When electrons in the conduction band of TiSrF6 (space group Fm-3m, No. 225) is calculated with r2SCAN + spin-orbit coupling (remark: The electrons are so heavy that they may hop rather than move in bands, which the calculation assumes), the thermopower at 600 K for a doping level of 1e+18 cm⁻³ is -869 uV/K, the thermopower at 600 K for a doping level of 1e+19 cm⁻³ is -670 uV/K, the thermopower at 600 K for a doping level of 1e+20 cm⁻³ is -472 uV/K and the thermopower at 600 K for a doping level of 1e+21 cm⁻³ is -272 uV/K.

We ran hybrid DFT (HSE06) on a Ca_i center in Al2HfO5 glass (remark: this method failed its lab check; a learned potential made the glass; the carrier often lies away from the defect) and found that its standard deviation of the thermodynamic transition level ε(+2/+1) with respect to the VBM, over sites is 0.27 eV and its standard deviation of the thermodynamic transition level ε(+1/0) with respect to the VBM, over sites is 0.29 eV.

We ran DFT (r2SCAN) on Pd2As (space group Amm2, No. 38) and found that its unscreened plasma energy of the conduction electrons is 5.17 eV, its minimum principal-axis bare plasma energy ħω_p,min is 4.34 eV, its energy of the lowest plasmon mode is 16.76 eV, its quasi-static Q_LSPR (−ε1/ε2) at 633 nm is 0.34, its solar absorptance αs (opaque) is 41 % and its visible light transmittance of a 10 nm film is 29 %.

We ran PBEsol+DMFT at 600 K with U = 7.1 eV and a fixed double counting, paramagnetic on Pd5Ni2Te (space group C2/m, No. 12) (u: 7.1, double counting: fixed, bands: pbesol, kelvin: 600) and found that its calculated paramagnetic-phase band gap from dynamical mean-field theory is 0.0 eV, its m*/m_band (DMFT) is 2.18, its linear specific-heat coefficient γ (DMFT, per f.u.) is 74.0 mJ/(mol K²), its maximum persistent local magnetic moment along one axis in the paramagnetic state (DMFT) is 0.60 Bohr magnetons and its largest equal-time local moment ⟨m_z²⟩^(1/2) from dynamical mean-field theory (DMFT) is 1.08 Bohr magnetons.

We ran r2SCAN+U on a (010)-oriented surface of columbite-type Nb2NiO6 (top layer 6 O, then Ni) and found that its surface energy σ is 1.09 J/m^2.

We ran hybrid DFT (HSE06) on NpMnSe4 (space group P2/m, No. 10) (remark: HSE06 closes the semilocal gap, though in our runs on magnetic salts it nearly always widened so narrow a gap, so its electrons may have settled in another state) and found that its calculated single-spin-channel band gap is 2.28 eV.

We ran DFT (r2SCAN) on NiSbTe (space group Pmn2_1, No. 31) and found that its density of states at the Fermi energy including spin-orbit interaction is 0.58 per eV per atom.

We ran DFT (r2SCAN) on ZnSrOTe (space group Cmc2_1, No. 36) and found that its number of electrons in occupied 5p states per Te atom is 5.3 and its VBM-referenced center of mass of the occupied Te 5p partial DOS is -1.58 eV.

When AgSr3SbO6 (space group R-3c, No. 167) is calculated with DFT (r2SCAN), the G is 49.8 GPa, the Young's modulus is 129 GPa, the Poisson ratio is 0.29, the D_calc is 5.98 g/cm^3, the bulk modulus of elasticity is 102 GPa and the elastic anisotropy index Aᵁ is 0.29.

We ran r2SCAN+rVV10 on Y2CaSe2S2 (space group P2/m, No. 10) (remark: without LO-TO splitting) and found that its top zone-centre optical mode is 277 cm-1.

When InAg2CaCl8 (space group P2/m, No. 10) is calculated with r2SCAN+rVV10, the ΔE_hull is 37 meV atom⁻¹, the cohesive energy (E_coh) is 3.23 eV/atom and the D_calc is 3.60 g/cm^3.

We ran DFT (r2SCAN) on Hf3MoCN3 (space group Pm-3m) and found that its heat of formation is -1.33 eV/atom.

When TaLi3O4 (space group P2/c, No. 13) is calculated with hybrid DFT (HSE06), the heat of formation is -2.58 eV/atom.

When a Li(110) [Im-3m]/Ti2N(111) [P4_2/mnm] stack, fit 4 is calculated with r2SCAN+rVV10, the work of separation W_sep is 2.05 J/m^2, the d_min (film–substrate) is 1.99 Å and the contact potential difference is -0.826 eV.

When UZnSbO6 (space group P-31c, No. 163) is calculated with hybrid DFT (HSE06), the calculated minimum direct band gap is 3.58 eV.

We ran DFT (r2SCAN) on the Mössbauer signal from 99Ru nuclei in RuVNb14 (space group P4/mmm, No. 123) and found that its ruthenium isomer shift referenced to metallic ruthenium is 0.05 mm/s, its electric quadrupole interaction parameter eQV_zz for ruthenium is 0.14 mm/s, its principal EFG component Vzz at the Ru site is 1.82 ×10²¹ V/m² and its EFG asymmetry parameter η at the Ru site is 0.00.